Calculated properties

Within PBEsol, the (100) facet of tetragonal Ni2 Sb2 Sr1 (space group P4/nmm) (slab thickness = 6.7 Å) is found to have a workfunction of 3.86 eV.
Within r²SCAN, the (100) surface of Ho2CdGe2 (space group P4/mbm) (ending in Ge over Ho) is found to have a workfunction of 3.85 eV.
The (001) surface of Y2Mo3Ge4 (space group Pnma) was studied in r²SCAN, where its workfunction equals 3.92 eV.
Within r²SCAN, the (100) facet of monoclinic As2 Co1 (space group P2₁/c) (As-terminated, with Co beneath) is found to have a workfunction of 5.01 eV.
The (211) facet of cubic Cu3 Sb4 Tb3 (space group I4̄3d) (Cu-terminated, with Sb beneath) was studied in r²SCAN, where its workfunction equals 4.72 eV.
Within r²SCAN, the (100) surface of Pr5Ni6In11 (space group Cmmm) (ending in 3 In over In) is found to have a workfunction of 4.10 eV.
Within r²SCAN, the (001) facet of orthorhombic Pd1 Y6 Zn5 (space group Immm) (Y₂Zn₂-terminated, with Y₂Zn₂ beneath) is found to have a workfunction of 3.59 eV.
The (100) facet of tetragonal C1 Fe1 Ga1 Y2 (space group P4/mmm) (YGa-terminated, with YFeC beneath) was studied in r²SCAN, where its workfunction equals 3.73 eV.
Within r²SCAN, the (010) facet of orthorhombic Ca1 In2 Pt1 (space group Cmcm) (Ca-terminated, with 2 In beneath) is found to have a workfunction of 3.03 eV.
The (101̄1) facet of rhombohedral Ba4 Mn3 O12 Y1 (space group R3̄m) (Ba-terminated, with O, 2 O, Ba, O and 2 O beneath) was studied in r²SCAN, where its workfunction equals 4.00 eV.
The (0001) facet of hexagonal Er5 Ge3 N1 (space group P6₃/mcm) was studied in r²SCAN, where its workfunction equals 2.74 eV.
The (010) facet of orthorhombic Co2 Si1 Y1 (space group Cmcm) (terminated by half a layer of Y, with Si beneath) was studied in r²SCAN, where its workfunction equals 3.11 eV.